LDA gives Cd6Cu in R-3 (remark: doubtful: it relaxed to a cell whose proportions differ from the given one's by over 8%) a unit cell volume (hexagonal axes) of 386.2 Å³ and a number of formula units Z of 3.

r2SCAN predicts that Mg3HgO4 in Pmn21 has a unit cell volume of 209.1 Å³, a number of formula units Z of 2 and a volume per atom of 13.07 Å³.

WC gives orthorhombic BTO a unit-cell volume (10 atoms) of 128.1 Å³.

rVV10 gives VMo2TaS8 in Pmm2 a unit cell volume (12 atoms) of 225.0 Å³.

r2SCAN predicts that In4PN2Sb in I-4, #82 has a volume of the conventional unit cell of 348.1 Å³, a number of atoms in the cell of 16 and a volume per atom of 21.76 Å³.

r2SCAN+SOC gives HfNb2Au in P4/mmm a unit cell volume of 74.80 Å³ and a number of atoms in the cell of 4.

LDA gives intermetallic TiRhCu2 in I4/mmm, #139 a cell volume (Z = 2) of 99.50 Å³ and a volume per atom of 12.44 Å³.

r2SCAN+rVV10 gives C7H6N2O8 in C2 a conventional cell volume (Z = 4) of 868.5 Å³.

r2SCAN gives the rubidium lithium molybdenum oxide RbLiMo3O10 in Pmma, #51 a conventional cell volume of 431.1 Å³, a number of formula units Z of 2 and a volume per atom of 14.37 Å³.

PBE0 predicts that the barium niobium oxide Ba5Nb4O15 in P-3m1, #164 has a conventional cell volume of 343.2 Å³ and a number of formula units Z of 1.

r2SCAN predicts that calcium tin oxide (CaSnO3) in Pnma, #62 has a cell volume V of 247.4 Å³, a number of atoms in the cell of 20 and a volume per atom of 12.37 Å³.

MACE-MPA-0 (machine-learned potential) predicts that caesium niobate (CsNbO3) in Amm2, #38 has a conventional cell volume (Z = 2) of 201.8 Å³.

r2SCAN+rVV10 predicts that Cs3OI in Pm-3m has a volume of the unit cell (Z = 1) of 194.8 Å³.

r2SCAN predicts that intermetallic CaLa2Ir in R3m, #160 has a volume of the unit cell (hexagonal axes) of 455.0 Å³, a number of atoms in the cell of 12 and a volume per atom of 37.91 Å³.

PBE predicts that europium thiosilicate (Eu2SiS4) in Fddd, #70 has a volume of the unit cell (56 atoms) of 1472 Å³.

MACE-MPA-0 (machine-learned potential) predicts that the calcium magnesium fluoride CaMg3F8 in Pm-3m, #221 has a unit cell volume of 134.9 Å³ and a number of atoms in the cell of 12.